First-principles data

1. Ba2Nb2O7 (#12), -1.5% [010] uniaxial strain: r²SCAN longest distance from O to its first shell of neighbours 1.937 Å, mean transverse strain 0.530 %
2. Sr2ZnO3 (#62), biaxially strained by +2% in the (100) plane: r²SCAN longest distance from O to its first shell of neighbours 2.036 Å, strain normal to the (100) plane -1.640 %
3. R-niobium(V) oxide, biaxially strained by -1.5% in the (100) plane: HSE06 longest distance from O to its first shell of neighbours 2.212 Å